DFT results

Task: estimate the r2SCAN+rVV10 and r2SCAN result for Al₂Mg₃Se₆ [R3, #146].
Answer: elastic constant C15 0.2 GPa

Task: estimate the r2SCAN with the coupling to phonons result for CoNi2Ga7 [I4/mmm] (spin-orbit: if heavy).
Answer: r2SCAN electronic specific heat coefficient γ, including any spin-orbit correction 19.12 mJ/(mol K²)

Task: estimate the r2SCAN+U result for CoNiMgF₆ [P3̄1c, #163].
Answer: √⟨u_c²⟩ of F at 298 K 0.094 Å and root mean square atomic displacement (F, ⊥ c, 298 K) 0.089 Å

Q: What does r²SCAN give for the (110) AuPdMg₃ surface [Cmcm, #63] (d_slab = 9.0 Å)?
A: The work function is 3.82 eV.